{"formula": "TiNb5C4", "sg": "C2/m", "xc": "DFT (r2SCAN)", "bulk modulus B [GPa]": 235}